Computed values

Crystal & Symmetry & Method & Result \\
\hline
Ti2VSi2 & P4/mbm & r2SCAN & unit cell volume (10 atoms) 144.7 Å³ \\
Ag2AuSn2 & P-1 & r2SCAN & conventional cell volume 110.5 Å³; number of atoms in the cell 5; volume per atom 22.10 Å³ \\
CGeSiSn & No. 160 & PW91 & cell volume (hexagonal axes, 12 atoms) 228.3 Å³ \\
Pb2GeSn & P3m1 & r²SCAN+SOC & cell volume V 280.7 Å³; number of formula units Z 2 \\
tin zirconium vanadium sulfide SnZrVS6 & No. 156 & PET-OMat-S+D3(BJ) (machine-learned potential) & cell volume 183.4 Å³; number of atoms in the cell 9 \\
cesium calcium yttrium bromide Cs2CaYBr6 & No. 160 & r2SCAN & conventional cell volume (hexagonal axes, 60 atoms) 2222 Å³; volume per atom 37.03 Å³ \\
Ba-Pb compound Ba2Pb & No. 12 & HSE06 & unit cell volume (24 atoms) 1051 Å³ \\
Zr-W compound ZrW2 & No. 194 & BEEF-vdW & conventional cell volume 225.3 Å³; number of atoms in the cell 12 \\